DFT (r2SCAN) run on rutile germanium oxide [P42/mnm], As–Si complex (As_Ge–Si_Ge) finished: pairing energy for As_Ge^{+1} + Si_Ge^{0} → (As_Ge-Si_Ge)^{+1} (isolated defects minus complex) = 0.02 eV, pairing energy for As_Ge^{-1} + Si_Ge^{0} → (As_Ge-Si_Ge)^{-1} (isolated defects minus complex) = 0.22 eV
PBE0 run on zircon-type ZrSiO4, Al–Al complex (Al_Si–Al_Si) finished: pairing energy for Al_Si^{0} + Al_Si^{0} → (Al_Si-Al_Si)^{0} (isolated defects minus complex) = 0.88 eV, pairing energy for Al_Si^{-1} + Al_Si^{-1} → (Al_Si-Al_Si)^{-2} (isolated defects minus complex) = -0.23 eV
hybrid DFT (HSE06) run on hexagonal boron nitride, Al–N complex (Al_B–N_B) (remark: some electrons of Al_B–N_B(-2) may be the host's own; the host may rearrange around Al_B–N_B(-2); some electrons of Al_B(-2) may be the host's own) finished: pairing energy for Al_B^{-2} + N_B^{0} → (Al_B-N_B)^{-2} (isolated defects minus complex) = 0.86 eV
hybrid DFT (HSE06) run on 4H-carborundum, B–C complex (B_Si–C_Si) finished: pairing energy for B_Si^{0} + C_Si^{0} + h⁺ → (B_Si-C_Si)^{+1} (isolated defects minus complex) = 0.84 eV, pairing energy for B_Si^{0} + C_Si^{0} → (B_Si-C_Si)^{0} (isolated defects minus complex) = 0.49 eV, pairing energy for B_Si^{-1} + C_Si^{0} → (B_Si-C_Si)^{-1} (isolated defects minus complex) = -0.05 eV
hybrid DFT (HSE06) run on α-Al2O3 [R-3c], Ge on Al's site next to Zr on Al's site finished: pairing energy for Ge_Al^{+1} + Zr_Al^{+1} → (Ge_Al-Zr_Al)^{+2} (isolated defects minus complex) = -0.36 eV, pairing energy for Ge_Al^{-1} + Zr_Al^{+1} → (Ge_Al-Zr_Al)^{0} (isolated defects minus complex) = 1.50 eV, pairing energy for Ge_Al^{-1} + Zr_Al^{0} → (Ge_Al-Zr_Al)^{-1} (isolated defects minus complex) = 0.93 eV, pairing energy for Ge_Al^{-1} + Zr_Al^{-1} → (Ge_Al-Zr_Al)^{-2} (isolated defects minus complex) = 1.38 eV
hybrid DFT (HSE06) run on baddeleyite-type hafnium dioxide, Al–vacancy complex (Al_Hf–Vac_O) finished: pairing energy for E_F = E_v + E_g/2 (isolated defects minus complex) = 1.26 eV, pairing energy for n-type limit, E_F = E_c (isolated defects minus complex) = -0.26 eV, pairing energy for neutral pair from neutral constituents (isolated defects minus complex) = 3.79 eV
hybrid DFT (HSE06) run on indium(III) phosphide (InP), Cd–Sn complex (Cd_In–Sn_In) finished: pairing energy for Cd_In^{-1} + Sn_In^{+1} → (Cd_In-Sn_In)^{0} (isolated defects minus complex) = 0.31 eV
hybrid DFT (HSE06) run on anatase (titania), F–vacancy complex (F_O–Vac_Ti) (remark: the host may rearrange around F_O–v_Ti(+2); the host may rearrange around v_Ti(0)) finished: pairing energy for Fermi level at the host's own trapped hole's level (isolated defects minus complex) = 0.80 eV
hybrid DFT (HSE06) run on gallium(III) antimonide (GaSb), Te–vacancy complex (Te_Sb–Vac_Sb) (remark: Te_Sb–v_Sb can rearrange into a lower defect; v_Sb(-1) can rearrange into a lower defect; v_Sb can rearrange into a lower defect) finished: pairing energy for n-type limit, E_F = E_c (isolated defects minus complex) = 0.75 eV
hybrid DFT (HSE06) run on magnesia (MgO), magnesium–oxygen divacancy (Vac_Mg–Vac_O) finished: pairing energy for p-type limit, E_F = E_v (isolated defects minus complex) = 0.88 eV, pairing energy for E_F = E_v + E_g/2 (isolated defects minus complex) = 1.89 eV, pairing energy for n-type limit, E_F = E_c (isolated defects minus complex) = 0.12 eV, pairing energy for neutral pair from neutral constituents (isolated defects minus complex) = 7.13 eV
hybrid DFT (HSE06) run on elemental silicon (Si), Al-vacancy complex (Al_Si–Vac_Si) finished: pairing energy for p-type limit, E_F = E_v (isolated defects minus complex) = 1.63 eV, pairing energy for E_F = E_v + E_g/2 (isolated defects minus complex) = 1.24 eV, pairing energy for neutral pair from neutral constituents (isolated defects minus complex) = 1.65 eV
PBE0 run on hafnium zirconate (HfZrO4) [Pc], Sc–Sc complex (Sc_Hf–Sc_Hf), compositionally ordered alloy (remark: the host may rearrange around Sc_Hf–Sc_Hf(+1); the host may rearrange around Sc_Hf(+1)) finished: pairing energy for Sc_Hf^{0} + Sc_Hf^{+1} → (Sc_Hf-Sc_Hf)^{+1} (isolated defects minus complex) = 1.11 eV
hybrid DFT (HSE06) run on cubic yttrium(III) oxide [Ia-3], Ge–Hf complex (Ge_Y–Hf_Y) finished: pairing energy for Ge_Y^{+1} + Hf_Y^{+1} → (Ge_Y-Hf_Y)^{+2} (isolated defects minus complex) = -0.08 eV, pairing energy for Ge_Y^{-1} + Hf_Y^{+1} → (Ge_Y-Hf_Y)^{0} (isolated defects minus complex) = 0.58 eV
PBE0 run on monoclinic ZrO2 [P21/c], C on O's site next to F on O's site (remark: C_O–F_O(+7) may not be converged; C_O(+6) may not be converged) finished: pairing energy for C_O^{+6} + F_O^{+1} → (C_O-F_O)^{+7} (isolated defects minus complex) = -0.62 eV
DFT (r2SCAN) run on gallium(III) arsenide (GaAs), arsenic–gallium divacancy (Vac_As–Vac_Ga) (remark: v_As can rearrange into a lower defect; v_Ga can rearrange into a lower defect) finished: pairing energy for Vac_As^{+1} + Vac_Ga^{-1} → (Vac_As-Vac_Ga)^{0} (isolated defects minus complex) = 2.03 eV, pairing energy for Vac_As^{+1} + Vac_Ga^{-3} → (Vac_As-Vac_Ga)^{-2} (isolated defects minus complex) = 1.91 eV
hybrid DFT (HSE06) run on A-lanthanum(III) oxide, Sr–Zr complex (Sr_La–Zr_La) (remark: the host may rearrange around Sr_La–Zr_La(-1); a level of Zr_La(0) may be missing) finished: pairing energy for Sr_La^{-1} + Zr_La^{0} → (Sr_La-Zr_La)^{-1} (isolated defects minus complex) = 0.16 eV
hybrid DFT (HSE06) run on bixbyite scandium(III) oxide, oxygen–scandium divacancy (Vac_O–Vac_Sc) (remark: the host may rearrange around v_O–v_Sc(+2); the host may rearrange around v_Sc(+2); a lower state of v_Sc(+2) may be missing) finished: pairing energy for Fermi level at the host's own trapped hole's level (isolated defects minus complex) = 0.21 eV
hybrid DFT (HSE06) run on gallium(III) phosphide (GaP), Te–H complex (Te_P–H_i) (remark: Te_P–H_i(+2) is lower with its parts further apart) finished: pairing energy for Te_P^{+1} + H_i^{+1} → (Te_P-H_i)^{+2} (isolated defects minus complex) = -0.47 eV
PBE0 run on InGaZnO4 [P2/m], Al on Zn's site next to a vacancy of Zn, an ordered alloy finished: pairing energy for Al_Zn^{+1} + Vac_Zn^{-2} → (Al_Zn-Vac_Zn)^{-1} (isolated defects minus complex) = 0.92 eV
hybrid DFT (HSE06) run on gallium(III) nitride (GaN), Ca–Be complex (Ca_Ga–Be_i) finished: pairing energy for Ca_Ga^{-1} + Be_i^{+2} → (Ca_Ga-Be_i)^{+1} (isolated defects minus complex) = 1.58 eV
hybrid DFT (HSE06) run on alpha-quartz SiO2 [P3221], C on Si's site next to interstitial Na (remark: C_Si–Na_i can rearrange into a lower defect) finished: pairing energy for p-type limit, E_F = E_v (isolated defects minus complex) = -0.45 eV, pairing energy for E_F = E_v + E_g/2 (isolated defects minus complex) = 0.26 eV, pairing energy for neutral pair from neutral constituents (isolated defects minus complex) = 1.89 eV
hybrid DFT (HSE06) run on aluminium nitride (AlN), Be–Be complex (Be_Al–Be_Al) finished: pairing energy for Be_Al^{-1} + Be_Al^{0} → (Be_Al-Be_Al)^{-1} (isolated defects minus complex) = 0.28 eV, pairing energy for Be_Al^{-1} + Be_Al^{-1} → (Be_Al-Be_Al)^{-2} (isolated defects minus complex) = -0.60 eV
hybrid DFT (HSE06) run on carbon (C) [Fd-3m], P–Si complex (P_C–Si_C) (remark: the host may rearrange around P_C–Si_C(-3)) finished: pairing energy for n-type limit, E_F = E_c (isolated defects minus complex) = -0.61 eV
hybrid DFT (HSE06) run on zincblende SiGe, silicon divacancy (Vac_Si–Vac_Si), compositionally ordered alloy (remark: v_Si–v_Si(0) can rearrange into a lower defect; v_Si–v_Si can rearrange into a lower defect) finished: pairing energy for Vac_Si^{0} + Vac_Si^{0} → (Vac_Si-Vac_Si)^{0} (isolated defects minus complex) = 0.87 eV
hybrid DFT (HSE06) run on fluorite calcium difluoride, Y–vacancy complex (Y_Ca–Vac_F) finished: pairing energy for Y_Ca^{+1} + Vac_F^{+1} → (Y_Ca-Vac_F)^{+2} (isolated defects minus complex) = -0.62 eV, pairing energy for Y_Ca^{+1} + Vac_F^{0} → (Y_Ca-Vac_F)^{+1} (isolated defects minus complex) = 0.05 eV, pairing energy for Y_Ca^{+1} + Vac_F^{-1} → (Y_Ca-Vac_F)^{0} (isolated defects minus complex) = 0.94 eV, pairing energy for Y_Ca^{0} + Vac_F^{-1} → (Y_Ca-Vac_F)^{-1} (isolated defects minus complex) = 0.68 eV
DFT (r2SCAN) run on sinoite (disilicon dinitride oxide), P–H complex (P_Si–H_i) (remark: some electrons of P_Si–H_i(-4) may be the host's own; P_Si–H_i(-4) may not be converged; the host may rearrange around P_Si–H_i(-4); some electrons of P_Si(-3) may be the host's own) finished: pairing energy for P_Si^{-3} + H_i^{-1} → (P_Si-H_i)^{-4} (isolated defects minus complex) = -0.27 eV
PBE0 run on zinc(II) oxide (ZnO), Mg–S complex (Mg_Zn–S_O) (remark: the host may rearrange around S_O(+2)) finished: pairing energy for Mg_Zn^{0} + S_O^{+2} → (Mg_Zn-S_O)^{+2} (isolated defects minus complex) = -0.34 eV
hybrid DFT (HSE06) run on monoclinic gallia, Al–vacancy complex (Al_Ga–Vac_Ga) (remark: Al_Ga–v_Ga(+1) can rearrange into a lower defect; Al_Ga–v_Ga can rearrange into a lower defect; v_Ga(+1) can rearrange into a lower defect; the host may rearrange around v_Ga(+1); v_Ga can rearrange into a lower defect) finished: pairing energy for Al_Ga^{0} + Vac_Ga^{+1} → (Al_Ga-Vac_Ga)^{+1} (isolated defects minus complex) = -0.88 eV
hybrid DFT (HSE06) run on romarchite (stannous oxide), F–H complex (F_O–H_i) finished: pairing energy for F_O^{+1} + H_i^{+1} → (F_O-H_i)^{+2} (isolated defects minus complex) = -0.01 eV
hybrid DFT (HSE06) run on diamond-cubic Ge [Fd-3m], Bi on Ge's site next to N on Ge's site finished: pairing energy for p-type limit, E_F = E_v (isolated defects minus complex) = 0.71 eV, pairing energy for E_F = E_v + E_g/2 (isolated defects minus complex) = 1.39 eV, pairing energy for n-type limit, E_F = E_c (isolated defects minus complex) = 1.40 eV, pairing energy for neutral pair from neutral constituents (isolated defects minus complex) = 1.77 eV
DFT (r2SCAN) run on CuAu-type GaInAs2, Zn–H complex (Zn_Ga–H_i), compositionally ordered alloy finished: pairing energy for Zn_Ga^{-1} + H_i^{+1} → (Zn_Ga-H_i)^{0} (isolated defects minus complex) = 0.66 eV
DFT (r2SCAN) run on β-trisilicon tetranitride, P–Ti complex (P_Si–Ti_Si) finished: pairing energy for P_Si^{+1} + Ti_Si^{0} → (P_Si-Ti_Si)^{+1} (isolated defects minus complex) = 0.19 eV, pairing energy for P_Si^{+1} + Ti_Si^{-1} → (P_Si-Ti_Si)^{0} (isolated defects minus complex) = 0.95 eV, pairing energy for P_Si^{-1} + Ti_Si^{-1} → (P_Si-Ti_Si)^{-2} (isolated defects minus complex) = 0.20 eV